Calculated properties

When Li on Sr's site in SrMgGe (Pnma) is calculated with r2SCAN with HSE06 band edges, the (−/0) acceptor level above the valence band is 0.01 eV and the (−/0) acceptor level below the conduction band is 0.38 eV.
When vanadium replacing lithium in Li₈N₂Te (No. 109) (site 8b at 0 0.15 0.18) is calculated with DD-RSH-CAM, the (0/+) donor level above the valence band is 3.25 eV, the (0/+) donor level below the conduction band is 0.73 eV, the (−/0) acceptor level above the valence band is 3.71 eV and the (−/0) acceptor level below the conduction band is 0.28 eV.
When As on N's site next to Li on Ga's site in wurtzite GaN (P63mc) is calculated with HSE06 (remark: As_N–Li_Ga can rearrange into a lower defect), the (0/+) donor level above the valence band is 1.12 eV, the (0/+) donor level below the conduction band is 2.08 eV, the (−/0) acceptor level above the valence band is 1.33 eV, the (−/0) acceptor level below the conduction band is 1.87 eV, the (2−/−) double acceptor level above the valence band is 2.15 eV and the (2−/−) double acceptor level below the conduction band is 1.05 eV.
When a missing oxygen atom (v_O) in delafossite LaCuO₂ (No. 166) is calculated with r2SCAN with HSE06 band edges (remark: further charges may be stable), the (+/2+) double donor level above the valence band is 1.53 eV, the (+/2+) double donor level below the conduction band is 2.33 eV, the (0/+) donor level above the valence band is 1.90 eV and the (0/+) donor level below the conduction band is 1.96 eV.
When the hydrogen interstitial (Hᵢ) in SrTiO₃ (No. 167) is calculated with r2SCAN with HSE06 band edges (remark: By its imaginary polar vibration the perfect crystal would distort at 0 K, and these numbers are for the undistorted form), the (0/+) donor level above the valence band is 3.40 eV and the (0/+) donor level below the conduction band is 0.00 eV.
When oxygen replacing fluorine (O_F) in Ba₂CaF₆ (No. 71) (site 8l at 0 0.23 0.15) is calculated with r2SCAN with HSE06 band edges, the (2+/3+) triple donor level above the valence band is 0.07 eV, the (2+/3+) triple donor level below the conduction band is 8.58 eV, the (+/2+) double donor level above the valence band is 0.87 eV, the (+/2+) double donor level below the conduction band is 7.78 eV, the (0/+) donor level above the valence band is 2.22 eV and the (0/+) donor level below the conduction band is 6.43 eV.
When a missing oxygen atom (v_O) in bodieite (Bi₂(SO₄)(TeO₃)₂) (site 8f at 0.08 0.01 0.3) is calculated with r2SCAN with HSE06 band edges (remark: further charges may be stable; From another starting structure this defect rearranged the whole cell, so a lower form exists, its energies are upper limits, and its levels may be wrong), the (0/2+) transition level above the valence band is 2.06 eV and the (0/2+) transition level below the conduction band is 2.88 eV.
When N on S's site in CuZn2GaS4 (I-42m) is calculated with HSE06 (remark: further charges may be stable), the (−/0) acceptor level above the valence band is 0.54 eV and the (−/0) acceptor level below the conduction band is 2.09 eV.
We ran r2SCAN with HSE06 band edges on a missing sulfur atom (v_S) in CuAlTeS (No. 9) and found that its (0/2+) transition level above the valence band is 0.13 eV, its (0/2+) transition level below the conduction band is 2.35 eV, its (−/0) acceptor level above the valence band is 1.42 eV, its (−/0) acceptor level below the conduction band is 1.07 eV, its (2−/−) double acceptor level above the valence band is 1.98 eV and its (2−/−) double acceptor level below the conduction band is 0.50 eV.
We ran HSE06 on a missing calcium atom (v_Ca) in CaMgP₂O₇ (No. 2) (remark: further charges may be stable) and found that its (0/2+) transition level above the valence band is 0.70 eV, its (0/2+) transition level below the conduction band is 6.51 eV, its (−/0) acceptor level above the valence band is 0.99 eV, its (−/0) acceptor level below the conduction band is 6.23 eV, its (2−/−) double acceptor level above the valence band is 1.25 eV and its (2−/−) double acceptor level below the conduction band is 5.97 eV.
When a palladium-on-barium antisite (Pd_Ba) in BaDy₂PdO₅ (No. 127) is calculated with r2SCAN with HSE06 band edges (remark: 4f levels left out), the (2−/−) double acceptor level above the valence band is 2.71 eV and the (2−/−) double acceptor level below the conduction band is 1.18 eV.
When a tellurium-on-mercury antisite (Te_Hg) in ordered Hg₀.₅Cd₀.₅Te (No. 156) is calculated with HSE06 (remark: further charges may be stable), the (+/2+) double donor level above the valence band is 0.11 eV, the (+/2+) double donor level below the conduction band is 0.50 eV, the (0/+) donor level above the valence band is 0.24 eV and the (0/+) donor level below the conduction band is 0.38 eV.